TiSnS3Se in Pm; PBE+D3(BJ); conventional cell volume 127.4 Å³; number of formula units Z 1
SrAl in No. 63; HSE06; conventional cell volume 272.1 Å³; number of formula units Z 4
In2B4N3P3 in No. 8; PET-OMat-S (machine-learned potential); conventional cell volume 288.2 Å³; number of formula units Z 2
In2PbI4 in No. 12; MACE-MPA-0 (machine-learned potential); conventional cell volume 676.8 Å³; number of atoms in the cell 14